Simulation summary

VSnO2 [R-3m, #166] by r²SCAN (remark: other calculations of this phase find no net moment) => magnetic moment 1.98 μB/formula unit
VWO4 [P-1, #2] by r2SCAN+U => total spin moment 0.00 μB per formula unit
K6MnO4 [P63mc] by PBE+U => magnetic moment 0.00 μB per formula unit
KHSO4·H2O [P1, #1] by r2SCAN+rVV10 => magnetic moment 0.00 μB per formula unit
TaBO [P-3m1, #164] by r2SCAN+rVV10 => total magnetic moment 0.00 μB/formula unit
AgFe2SbTe4 [Aem2, #39] by PBEsol => total spin moment per formula unit 0.29 μB
cadmium hafnate [R-3, #148] by r²SCAN => magnetic moment per formula unit 0.00 μB
Al2Te4O11 [P21/c] by r2SCANh => net magnetic moment 0.00 μB/formula unit